Computed values

When gamma-CHBr3 is calculated with r²SCAN+rVV10, the formation energy is 0.04 eV per atom. When YbCuBi in No. 186 is calculated with PBE, the net magnetic moment is 0.00 μB per atom. We ran r²SCAN on MoGeSi in P4/nmm and found that its density is 7.66 g/cm³, its energy above competing phases is 34 meV/atom, its cohesive energy is 5.00 eV/atom and its states at Fermi level is 0.08 per eV per atom. We ran LDA on an ultrathin sheet of ordered Sn0.5Ge0.5Se in No. 26 (2-layer) and found that its cleavage energy is 0.47 J/m². We ran r²SCAN on LuIrGe2 in Cmcm and found that its net magnetic moment is 0.00 μB per atom. We ran r²SCAN on KCuCrF6 in No. 119 and found that its largest atomic moment is 2.40 μB and its magnetisation is 0.00 T. When K2ZrSe3 in No. 12 is calculated with r²SCAN, the formation energy is -1.51 eV per atom. When ordered Na1.75Li0.25O in No. 215 is calculated with r²SCAN, the formation energy is -1.39 eV per atom. When Ba5Ca in No. 194 is calculated with r²SCAN, the density is 3.16 g/cm³, the cohesive energy is 2.04 eV/atom and the states at Fermi level is 0.76 per eV per atom. We ran r²SCAN on CoZnGa3 in R-3m and found that its density is 6.68 g/cm³, its energy above competing phases is 79 meV/atom, its cohesive energy is 3.02 eV/atom and its states at Fermi level is 0.50 per eV per atom. We ran r²SCAN on CrMoC2 in No. 166 and found that its density of states within about 0.2 eV of the Fermi level is 0.426 states/eV per atom, its mean Fermi velocity is 3.862 10⁵ m/s, its spin polarisation near the Fermi level is 23.53 % and its largest spin moment on one atom is 2.326 μB. We ran PBE on NdAsTe in No. 139 (remark: 4f moments left out) and found that its net magnetic moment is 0.00 μB per atom.